Calculated properties

| Formula | Space group | Functional | Result |
|---|---|---|---|
| SnSiGe2 | P-4m2 | rSCAN | volume of the unit cell 99.49 Å³; number of formula units Z 1 |
| Nb4CoP | P4/mcc | DFT (r2SCAN) | volume of the conventional unit cell 187.3 Å³; number of formula units Z 2; volume per atom 15.61 Å³ |
| BaPbHf2O6 | Imm2 | SG4 | unit-cell volume 283.0 Å³; number of formula units Z 2 |
| HfMoS2Te2 | P-6m2 | r2SCAN+rVV10 | unit cell volume (6 atoms) 134.3 Å³ |
| DyPaO4 | I41/amd | DFT (r2SCAN) | unit-cell volume 307.7 Å³; number of formula units Z 4; volume per atom 12.82 Å³ |
| defect chalcopyrite CdGa2Te4 | - | PBE+D4 | cell volume V (14 atoms) 443.2 Å³ |
| Ni3Pt5Pd6Al2 | C2 | DFT (r2SCAN) | cell volume V (32 atoms) 451.3 Å³ |
| Al2CO | P-4m2 | HSE06+D3 | unit cell volume (Z = 1) 43.04 Å³ |
| In2TeSe | R3m | DFT (r2SCAN) | volume of the conventional unit cell (hexagonal axes) 409.0 Å³; number of formula units Z 3 |
| CsZrRh5As2 | P4/mmm | DFT-PBE | unit cell volume 184.8 Å³; number of atoms in the cell 9 |
| Li4ZnSi | P-3m1 | DFT (r2SCAN) | unit cell volume 172.2 Å³; number of atoms in the cell 12 |
| calcite-type LuBO3 | - | DFT (r2SCAN) | cell volume (hexagonal axes) 338.1 Å³; number of atoms in the cell 30 |
| GeS2 | P21/c | DFT-PBEsol | conventional cell volume 847.3 Å³; number of formula units Z 12 |
| Nb2Co2GaSb | I-42d | DFT (r2SCAN) | conventional cell volume (Z = 4) 391.9 Å³; volume per atom 16.33 Å³ |
| TiMnAs | Pnma | DFT (r2SCAN) | cell volume V 175.2 Å³; number of atoms in the cell 12 |
| Ni5AuSn2 | Amm2 | DFT-PBE | cell volume (16 atoms) 228.9 Å³; volume per atom 14.31 Å³ |
| Li2NbBiO6 | R-3 | DFT-PBEsol | cell volume (hexagonal axes) 336.6 Å³; number of formula units Z 3 |
| Cs2C13As3 | P-3 | r2SCAN+rVV10 | conventional cell volume 792.7 Å³; number of formula units Z 2 |
| MgBe5P4 | P2/m | DFT (r2SCAN) | cell volume V (20 atoms) 275.4 Å³ |
| Tb4FeCr3O12 | P-1 | r2SCAN+rVV10 | volume of the conventional unit cell 219.4 Å³; number of atoms in the cell 20 |
| Ru3Rh3Co2 | R-3m | DFT-PBEsol | unit cell volume (hexagonal axes, 24 atoms) 307.3 Å³ |
| OsIrGeP3 | Pm | hybrid DFT (HSE06) | unit cell volume (6 atoms) 90.66 Å³; volume per atom 15.11 Å³ |
| Heusler Co2FeSn | Fm-3m | hybrid DFT (HSE06) | unit cell volume 214.3 Å³; number of formula units Z 4; volume per atom 13.40 Å³ |
| SrC2N2S2 | C2/c | PET-OMAD-S (machine-learned potential) | cell volume 521.4 Å³; number of atoms in the cell 28; volume per atom 18.62 Å³ |